Computed values

Within DFT (r2SCAN), Bi2Mo3O10(TeO3)2 in C2/c is found to have a G-modulus of 34.4 GPa, a modulus of elasticity in tension of 84.3 GPa, a Poisson's ratio σ of 0.23, a crystal density of 6.31 g/cm^3, a hydrostatic bulk modulus of 50.2 GPa and an AU of 0.35.
BaAl2S4 in P4/nbm (at 300 K) was studied in r2SCAN+rVV10, where its median group velocity of heat-carrying phonons along the direction of lowest thermal conductivity equals 1.7 km s⁻¹ and its median lifetime of heat-carrying phonons along the direction of lowest thermal conductivity equals 16 ps.